monoclinic Sn2TeSe (P21/m) | r2SCAN+rVV10 | ΔH_f -0.36 eV/atom
triclinic sodium copper iron sulfide NaCuFe2S4 (P-1) | DFT-r2SCAN | ΔH_f -0.65 eV/atom
Ti6Nb2Se (P-62m) | r2SCAN+rVV10 | ΔH_f -0.17 eV/atom
cubic calcium palladium silicide CaPdSi (P213) | DFT-r2SCAN | ΔH_f -0.78 eV/atom